Calculated properties

[r2SCAN] Sr8La3Ru3O21 [P1, No. 1]: hole effective mass mh* at 3° from [010] = 34 mₑ
[r²SCAN+rVV10] C9H6N2S [P-1]: hole effective mass at 2° from the normal to the ab plane = 2.0 mₑ, hole effective mass at 10° from [110] = 4.1 mₑ, hole effective mass at 16° from [1−10] = 26 mₑ
[r2SCAN] TlSH [Cmcm, No. 63]: hole effective mass along the c axis = 0.21 mₑ, hole mass along the a-axis = 0.36 mₑ, mh* (∥ b) = 0.89 mₑ
[r2SCAN] Na7PaS6 [R3, No. 146]: ab-plane hole mass = 9.5 mₑ, hole effective mass along the c axis = 7.7 mₑ
[r2SCAN] CaP3 [C2/m]: mh* (∥ b) = 0.22 mₑ, hole effective mass at 11° from the normal to the ab plane = 0.90 mₑ, hole effective mass at 11 degrees from the crystallographic a direction = 5.3 mₑ
[r²SCAN+U] Rb7DyFe6O2(PO4)8 [P-1, No. 2]: hole effective mass at 21° from the normal to the ab plane = 37 mₑ
[r²SCAN+rVV10] potassium hexachloroniobate(IV) [P4/mnc, No. 128]: ab-plane hole mass = 3.6 mₑ, hole effective mass along the c axis = 1.9 mₑ
[r²SCAN+U+rVV10] NaMnInBr4 [P2_1/m, No. 11]: hole effective mass along the c axis = 0.65 mₑ, mh* (∥ b) = 2.1 mₑ, mh* normal to the bc plane = 9.4 mₑ